Task: estimate the PBE result for Ag3P11 in Cm.
Answer: cell volume V (Z = 2) 585.5 Å³

Q: What does r2SCAN give for CaZn in Cmcm?
A: The unit cell volume is 208.8 Å³ and the number of atoms in the cell is 8.

Q: What does HSE06 give for BaSrCuAs2 in Cmc21 (remark: doubtful: this method may have relaxed the cell to another structure than the given one)?
A: The unit cell volume is 583.6 Å³ and the number of atoms in the cell is 20.

Task: estimate the HSE06 result for ordered LiGa0.5Al0.5S2 in I-4.
Answer: conventional cell volume (16 atoms) 319.4 Å³

Q: What does PBEsol give for Sn3N4 in I-43d?
A: The unit cell volume is 407.8 Å³, the number of formula units Z is 4 and the volume per atom is 14.56 Å³.

Task: estimate the GFN1-xTB (tight binding) result for ordered Si0.5Sn0.5 in Fm-3m.
Answer: volume of the conventional unit cell (8 atoms) 157.1 Å³ and volume per atom 19.64 Å³

Task: estimate the r2SCAN result for LaRh2Sn2 in P4/nmm.
Answer: cell volume V 218.3 Å³ and number of atoms in the cell 10

Task: estimate the r2SCAN+U result for copper pyrovanadate (Cu2V2O7) in P-1.
Answer: cell volume V (22 atoms) 268.4 Å³